First-principles data

Q: What does r2SCAN+rVV10 give for tetragonal HoFe2B2 (I4/mmm, no. 139)?
A: The mean atomic volume is 11 Å³ per atom.

Task: estimate the r2SCAN+U result for Sc<sub>2</sub>WO<sub>6</sub> (No. 13).
Answer: crystallographic density D<sub>x</sub> 6.26 g/cc and energy above the lowest-energy combination of other phases 6 meV atom⁻¹

Task: estimate the PBE0 result for a Mg–vacancy defect pair (Mg<sub>In</sub>–V<sub>In</sub>) in cubic indium oxide (remark: the host may rearrange around v_In(+1)).
Answer: binding energy for Mg<sub>In</sub> (q = -1) + V<sub>In</sub> (q = +1) ⇌ (Mg<sub>In</sub>-V<sub>In</sub>) (q = 0) (positive means attraction) 1.14 eV

Q: What does HSE03 give for an Al substitutional on Ga (Al<sub>Ga</sub>) (site 2 of 2) in Sc<sub>9</sub>Ga<sub>3</sub>O<sub>2</sub> (No. 164) (1 out of 6)?
A: The near-Fermi-level density of states (DOS, window half-width ≈ 0.4 eV) is 0.761 states/eV per atom.

Task: estimate the r2SCAN meta-GGA result for Ti2W2N3 (I4/mmm).
Answer: crystallographic density D<sub>x</sub> 11.24 g/cc, average nearest-neighbour interatomic distance 2.095 Å, a-axis lattice constant 4.241 Å, unit-cell edge length c 8.303 Å and mean distance between the tungsten site and the 4 closest atoms 2.098 Å

Q: What does r2SCAN+rVV10 give for HgSnSeTe (No. 186) (pressure: 3 GPa)?
A: The volume strain ε<sub>V</sub> is -9.752 %.

Q: What does r2SCAN + spin-orbit coupling give for free holes in Na<sub>2</sub>TiOS<sub>2</sub> (No. 14)?
A: The Seebeck coefficient at 600 K and a carrier concentration of 1e+18 cm⁻³ is 779 μV K⁻¹, the Seebeck coefficient at 600 K and a carrier concentration of 1e+19 cm⁻³ is 581 μV K⁻¹, the Seebeck coefficient at 600 K and a carrier concentration of 1e+20 cm⁻³ is 383 μV K⁻¹ and the Seebeck coefficient at 600 K and a carrier concentration of 1e+21 cm⁻³ is 192 μV K⁻¹.

Q: What does r2SCAN meta-GGA give for VCu<sub>2</sub>Au<sub>3</sub> (No. 123)?
A: The mean atomic volume is 15 Å³ per atom.

Q: What does HSE06 hybrid DFT give for the (110) surface of SrSiAs2 (I-42d) (7.5 Å film)?
A: The surface energy γ is 0.5 J/m2.

Q: What does HSE06 hybrid DFT give for BiSbV2O8 (P2) (+3% biaxial strain in the (100) plane)?
A: The theoretical energy gap is 3.6 eV.

Q: What does WC give for Ca4S3Se (P4/mmm) (at 1.5 GPa)?
A: The theoretical energy gap is 2.0 eV.

Q: What does HSE06 + spin-orbit coupling give for the Zn<sub>0.875</sub>Mg<sub>0.125</sub>O/ZnO heterojunction, (10−10) orientation, at the in-plane lattice constant of GaN (remark: this method failed a lab check: barrier for holes)?
A: The hole barrier from Zn0.875Mg0.125O into ZnO is -0.101 eV.

Task: estimate the r2SCAN meta-GGA result for Sr<sub>3</sub>RuSb<sub>3</sub> (No. 12).
Answer: crystallographic density D<sub>x</sub> 5.13 g/cc, energy above the lowest-energy combination of other phases 94 meV atom⁻¹, E<sub>coh</sub> 3.67 eV per atom and density of states at the Fermi level 0.31 per eV per atom

Q: What does r2SCAN+rVV10 give for CuGa<sub>3</sub>As<sub>2</sub>Te<sub>2</sub> (No. 115) (at a temperature of 300 K)?
A: The cubic-to-harmonic force ratio in percent at classical thermal displacements is 18, the Γ<sub>4ph</sub> as a percentage of Γ<sub>total</sub> for heat-carrying phonons is 13 and the coherence contribution to lattice thermal conductivity in percent is 0.00.

Task: estimate the r2SCAN meta-GGA result for Ba2PdThO6 (Fm-3m).
Answer: mean atomic volume 15 Å³ per atom

Task: estimate the rVV10 result for ordered Hf<sub>0.25</sub>Zr<sub>0.75</sub>I<sub>2</sub> (No. 160).
Answer: lowest zone-center optical phonon frequency (negative if imaginary) 62.72 1/cm